Calculated properties

Formula  Symmetry  Theory  Result
CuIrO₄  Cmmm, no. 65  r²SCAN  slope of ln(magnetic moment) vs. ln(volume) -0.21; modulus of hydrostatic compression 206 GPa
Ba₂ScSnO₆  Fm3̄m, no. 225  r²SCAN  slope of ln(magnetic moment) vs. ln(volume) 0.28